Q: What does r2SCAN+rVV10 give for C40H18F10O8 (space group P-1)?
A: The E above hull is 422 meV atom⁻¹, the crystal binding energy relative to isolated atoms is 5.34 eV per atom and the crystallographic density Dx is 1.70 g/cm3.